First-principles data

Q: What does PBEsol with spin–orbit coupling give for Al2Au2Sr (P4/nmm)?
A: The resistivity ρa at room temperature is 24 micro-ohm cm and the ρc(300 K) is 72 micro-ohm cm.

Task: estimate the r2SCAN+U+rVV10 result for CdCl9Cr2Rb3 (P-3m1).
Answer: minimum chromium–chlorine bond distance d_min 2.47 Å, minimum cadmium–chlorine bond distance d_min 2.59 Å and minimum rubidium–chlorine bond distance d_min 3.53 Å

Task: estimate the DFT-r2SCAN result for ScNi (Pm-3m).
Answer: unscreened plasma frequency 6.6 eV, Fermi-surface rms of the electron group velocity 0.63 ×10⁶ m/s, Allen–Dynes logarithmically averaged phonon energy 15 meV, λ-weighted rms phonon frequency √⟨ω²⟩ 18 meV, λ⟨(ħω)²⟩ 90 meV² and energy below which phonons contribute 50% of the EPC constant λ 14 meV

Q: What does r2SCAN+U give for KLi6O6W (R-3m)?
A: The magnetic Curie temperature is 1.1 K, the T_ord (mean field) is 1.4 K, the Curie-Weiss temperature θCW is 1.4 K, the magnon bandwidth is 1.4 meV, the spin stiffness D is 4.7 meV Å² and the micromagnetic exchange constant is 0.01 pJ/m.

Q: What does DFT-r2SCAN give for B2Co3Sr (P6/mmm)?
A: The computed electronic band gap is 0.00 eV.

Task: estimate the DFT-r2SCAN result for CrRu2Zn (P4/mmm).
Answer: λ at the reflectance dip 520 nm and reflectance at the dip minimum 59 %

Task: estimate the r2SCAN+U+rVV10 result for Cl8FrV2 (C2/m).
Answer: minimum vanadium–chlorine bond distance d_min 2.18 Å and minimum francium–chlorine bond distance d_min 3.57 Å

Q: What does DFT-r2SCAN give for GaIr3La4 (Pmm2)?
A: The electronic DOS at the Fermi energy is 0.51 per eV per atom.

Q: What does DFT-r2SCAN give for Co4NiRh3 (Pm) (remark: doubtful: it includes the strain energy of another functional's geometry)?
A: The ΔHf is 0.03 eV per atom.

Q: What does B3LYP give for La3Te4 (I-43d)?
A: The ΔHf is -1.78 eV per atom.

Q: What does mBJ give for BiRhZr (F-43m) (keeping the ZrRhSb lattice)?
A: The computed electronic band gap is 1.10 eV.

Task: estimate the DFT-PBEsol result for a thin (11-20)-oriented layer of BaCuGeSr (around 9 Å in thickness, indices relative to the ordered structure's axes, outermost Ba exchanged for Ca).
Answer: DOS near EF (about ±0.2 eV) 0.696 states/eV per atom

Q: What does PBE0 give for the (Zr_Hf–Li_i) defect complex in monoclinic hafnium(IV) oxide (remark: some electrons of Zr_Hf–Li_i(0) may be the host's own; some electrons of Zr_Hf–Li_i(-1) may be the host's own)?
A: The trap level Et − Ev (0/-) is 5.77 eV.

Task: estimate the r2SCAN+rVV10 and r2SCAN result for CsSb (P212121).
Answer: second-order elastic constant C11 26.5 GPa, second-order elastic constant C12 8.6 GPa, second-order elastic constant C13 8.9 GPa, second-order elastic constant C22 19.9 GPa, second-order elastic constant C23 12.2 GPa and second-order elastic constant C33 21.6 GPa

Q: What does DFT-PBEsol give for LiO3Ru (Pnma) (remark: without LO-TO splitting)?
A: The highest phonon wavenumber at q = 0 (without LO–TO splitting) is 686 cm⁻¹.

Q: What does DFT-r2SCAN give for Ni6SbTe2 (I4mm) (remark: metallic, and in good metals electrons carry most of the heat)?
A: The Pugh ratio (K/G) is 2.55, the vl is 4.53 km s⁻¹, the transverse sound velocity is 2.30 km s⁻¹, the average sound velocity is 2.58 km s⁻¹, the θ_Debye is 310 K and the minimum phonon thermal conductivity is 0.83 W/m-K.

Q: What does DFT-r2SCAN give for amorphous Zr0.7Nb0.3O2.15/GaN (remark: a learned potential made the glass)?
A: The volumetric mass density of the gate dielectric is 4.840 g cm⁻³ and the ion-clamped dielectric constant of the insulator is 4.393.

Task: estimate the optB86b-vdW result for InIr2SiSr2 (P4mm).
Answer: ΔHf -0.53 eV per atom

Task: estimate the r2SCAN+rVV10 result for CdCu2SeSnTe3 (Cm) (300 K).
Answer: κ_lat 4.2 W/m-K, κL (isotopically pure) 4.2 W/m-K, lattice contribution to the thermal conductivity with 100 nm grains 2.2 W/m-K, lattice component of thermal diffusivity 3.0 mm²/s, constant-volume heat capacity 1.42 MJ/(m³ K) and heat-capacity-weighted mean anharmonic linewidth relative to frequency (%) 2.3

Q: What does r2SCAN+rVV10 give for glassy Al0.78P0.22O1.72 (remark: a learned potential made the glass)?
A: The mass per unit volume is 2.89 g cm⁻³.

Task: estimate the DFT-r2SCAN result for B2RhW2 (P4/mbm).
Answer: electronic DOS at the Fermi energy 0.33 per eV per atom

Task: estimate the DFT-r2SCAN result for IrO6Sr3 (P2_1/c).
Answer: bulk modulus K 115 GPa

Q: What does DFT-PBEsol give for an Au_Ni (q = 0) center in AuBi2Ni (P-3m1) (calculated in a cell of 36 atoms) (remark: doubtful)?
A: The DOS near EF (about ±0.4 eV) is 0.476 states/eV per atom.

Task: estimate the r2SCAN+rVV10 with HSE06 band edges result for CaMoO4(001) with a Bi(0001) overlayer.
Answer: electron barrier height 0.75 eV